Computed values

We ran r2SCAN meta-GGA on Ho2SbO2(103) (I4/mmm, no. 139) (O-terminated, with Ho2Sb beneath) and found that its surface relaxation Δz of the outer O atoms (relative to the slab center, outward positive) is 0.06 Å.